DFT results

Rh5Ni [P4/mmm], +2% uniaxial strain along [001], other dimensions held; DFT (PBEsol); minimum optical phonon frequency ω_min at the Γ point (imaginary modes negative) 93.84 cm^-1
Cu2SiSe1.125S1.875 [No. 9], disordered solid solution; HSE06 hybrid DFT; computed E_g 1.99 eV
HfNi2Si2/AlSb(001) contact; r2SCAN meta-GGA; interface energy 1.14 J m⁻²
Ba2B12H12 [Fm-3]; HSE06 hybrid DFT; computed E_g 0.00 eV
Ba2C6CaN6O6 [No. 148]; r2SCAN meta-GGA; bulk modulus B 59 GPa
Sr2Pt3Sn [R-3m]; r2SCAN meta-GGA; ΔH_f -0.89 eV per atom
Gd2RuGa6 [Fm-3m]; r2SCAN meta-GGA; V/N 18.6 Å³/atom
P4SeY5 [No. 71]; r2SCAN meta-GGA; ΔH_f -1.97 eV per atom
CaFeMg30O32 [No. 123]; r2SCAN+U; d ln M/d ln V 0.00; K 164 GPa
Zn3Al2 [R-3m]; r2SCAN with the coupling to phonons; linear specific heat coefficient γ_el (r2SCAN, incl. any SOC correction) 4.44 mJ/(mol K²)
HfS4Sc2 [No. 65]; SevenNet-0 (machine-learned potential); polycrystalline shear modulus in the Voigt-Reuss-Hill approximation 30.08 GPa; Hill-averaged Young's modulus 78.65 GPa; ν_H 0.307; longitudinal sound velocity v_l (polycrystalline) 4.783 km/s; polycrystalline transverse sound velocity 2.522 km/s; Debye temperature (elastic) 309.8 K
TaW [No. 65]; PBEsol with spin–orbit coupling; TCR at 300 K 0.36 % per K; ρ(77 K) 1.0 micro-ohm cm; 300 K resistivity of a 8 nm line along the most conductive of the three axes 14 micro-ohm cm; current-weighted carrier mean free path ℓ (300 K) 11 nm; τ_Drude (300 K) 12 fs; carrier thermal conductivity at 300 K according to the Wiedemann–Franz law 110 W m-1 K-1
AsIn2Pd8 [No. 123]; r2SCAN meta-GGA; CIELAB lightness L* 84; a* value 0.00; CIELAB b* 7; chroma C* 7
CaFe2O4 [No. 1]; r2SCAN meta-GGA; shear modulus 38 GPa; modulus of elasticity in tension 100 GPa
Hf4ZnN2 [R-3m]; r2SCAN meta-GGA; bulk modulus B 169 GPa
NbPdTi2 [No. 123]; r2SCAN meta-GGA; interband part of Im ε(ω) at a photon energy of 3 eV 15; interband part of Im ε(ω) at a photon energy of 5 eV 9.0
Al2OTi3 [No. 213]; r2SCAN meta-GGA; interband part of Im ε(ω) at a photon energy of 0.5 eV 61; interband part of Im ε(ω) at a photon energy of 0.75 eV 50; interband part of Im ε(ω) at a photon energy of 1 eV 37; interband part of Im ε(ω) at a photon energy of 1.25 eV 25; interband part of Im ε(ω) at a photon energy of 1.5 eV 23; interband part of Im ε(ω) at a photon energy of 2 eV 21
Cl3Pa [No. 63]; r2SCAN+rVV10; intralayer electron effective mass 1.3 m0; electron DOS effective mass 7.4 m0; conduction-band effective DOS at 300 K 5e+20 per cm³; separation between the lowest conduction band and the next one of the same spin 0.00 eV; hole effective mass 36 m0; hole eff. mass (in-plane) 24 m0
cubic GaAs(110) on a tetragonal CuInS2(110) substrate; r2SCAN+rVV10; valence band lineup (GaAs measured from CuInS2) 0.11 eV
ordered K0.5Na0.5Br [No. 166]; r2SCAN+rVV10; ΔH_f -1.88 eV per atom
C2InNb4Si [No. 187], neutral Si-on-In antisite (Si_{In}), 32 atoms per supercell; SG4; density of states within about 0.4 eV of the Fermi energy 0.459 states/eV per atom
Cu2PdS4Sn [No. 121]; r2SCAN meta-GGA; plasma energy ħω_p 3.12 eV; rms Fermi velocity ⟨v_F²⟩^(1/2) 3.21 ×10⁵ m/s; ρλ 17.7 ×10⁻¹⁶ Ω m²; ω_p,min 3.00 eV; maximum plasma frequency 3.34 eV; ρ × λ (best axis) 16.1 ×10⁻¹⁶ Ω m²
Fe2InTi [No. 123]; r2SCAN+rVV10 (remark: doubtful); V/N 15.1 Å³/atom
Al2AuHf2 [No. 127]; r2SCAN meta-GGA; interband part of Im ε(ω) at a photon energy of 3 eV 17; interband part of Im ε(ω) at a photon energy of 5 eV 10